Simulation summary

Task: estimate the r²SCAN+rVV10 result for Cmcm VB(010) on P42/nmc HfO2(100) (remark: this method failed a lab check: work of separation).
Answer: work of separation 2.40 J m⁻²

Task: estimate the r²SCAN+rVV10 result for the terbium arsenide (100) [Fm$\bar{3}$m]/tantalum nitride (100) [Fm$\bar{3}$m] interface.
Answer: work of separation 1.34 J m⁻², shortest film–substrate distance 2.41 Å and contact potential difference Φ(film) − Φ(substrate) 0.875 eV

Task: estimate the r²SCAN+rVV10 result for the Pt$_2$B (0001) [P6$_3$/mmc]/zirconium diboride (10$\bar{1}$1) [P6/mmm] interface.
Answer: work of separation 4.15 J m⁻², shortest film–substrate distance 2.09 Å and contact potential difference Φ(film) − Φ(substrate) 1.17 eV

Q: What does r²SCAN+rVV10 give for Fm-3m PbS(100) on I-42d CdSnAs2(100)?
A: The work of separation is 0.27 J m⁻², the shortest film–substrate distance is 3.04 Å and the interface dipole potential step ΔV is 0.28 eV.

Q: What does r²SCAN+rVV10 give for the zirconia (001) [P4$_2$/nmc]/strontium titanate (100) [Pm$\bar{3}$m] interface?
A: The work of separation is 1.41 J m⁻², the shortest film–substrate distance is 1.93 Å and the interface dipole potential step ΔV is 0.771 eV.

Q: What does r²SCAN+rVV10 give for cobalt aluminide (110)/corundum-structured alumina (01$\bar{1}$2) (remark: this method failed a lab check: a work of adhesion's change between two substrates)?
A: The work of separation is 1.40 J m⁻², the work of adhesion (capped at twice the metal surface energy) is 1.40 J m⁻² and the wetting angle θ is 118 °.

Q: What does r²SCAN+rVV10 give for the aluminum arsenide (110) [F$\bar{4}$3m]/RbHoSe$_2$ (10$\bar{1}$1) [R$\bar{3}$m] interface?
A: The work of separation is 0.408 J m⁻², the shortest film–substrate distance is 2.43 Å and the interface dipole potential step ΔV is 1.97 eV.

Task: estimate the r²SCAN+rVV10 result for the gold (100) [Fm$\bar{3}$m]/yttrium fluorosulfide (0001) [P6$_3$/mmc] interface, coincidence cell 4 (remark: this method failed a lab check: work of separation).
Answer: work of separation 0.367 J m⁻²

Task: estimate the r²SCAN+rVV10 result for the tantalum diantimonide (20$\bar{1}$) [C2/m]/yttrium orthoaluminate (001) [Pnma] interface (remark: this method failed a lab check: work of separation).
Answer: work of separation 0.60 J m⁻²

Task: estimate the r²SCAN+rVV10 result for the AlGaN$_2$ (010) [Pmc2$_1$] [wurtzite (10-10)]/scandium niobate (010) [P2/c] interface.
Answer: work of separation 1.77 J m⁻², shortest film–substrate distance 1.98 Å and interface dipole potential step ΔV 0.476 eV

Q: What does r²SCAN+rVV10 give for Fm-3m PbS(110) on C2/m AlWO4(20-1)?
A: The work of separation is 0.45 J m⁻², the shortest film–substrate distance is 2.45 Å and the interface dipole potential step ΔV is -1.27 eV.

Task: estimate the r²SCAN+rVV10 result for yttrium (0001)/beryllium oxide (10$\bar{1}$0) (remark: this method failed its lab check).
Answer: work of separation 1.08 J m⁻², work of adhesion (capped at twice the metal surface energy) 1.08 J m⁻² and wetting angle θ 96 °

Task: estimate the r²SCAN+rVV10 result for the antimony selenide (101) [Pnma]/BaZrN$_2$ (001) [P4/nmm] interface.
Answer: work of separation 0.465 J m⁻², shortest film–substrate distance 3.09 Å and interface dipole potential step ΔV 2.47 eV

Task: estimate the r²SCAN+rVV10 result for Fm-3m TbTe(100) on P6222 NbGe2(0001).
Answer: work of separation 1.85 J m⁻², shortest film–substrate distance 2.67 Å and contact potential difference Φ(film) − Φ(substrate) -0.79 eV

Task: estimate the r²SCAN+rVV10 result for the pentatitanium trisilicide (10$\bar{1}$0) [P6$_3$/mcm]/tin (101) [I4$_1$/amd] interface.
Answer: work of separation 2.82 J m⁻², shortest film–substrate distance 2.67 Å and contact potential difference Φ(film) − Φ(substrate) -0.53 eV

Task: estimate the r²SCAN+rVV10 result for the tantalum (110) [Im$\bar{3}$m]/lanthanum gallate (001) [Pnma] interface, coincidence cell 2 (remark: this method failed a lab check: work of separation).
Answer: work of separation 2.87 J m⁻²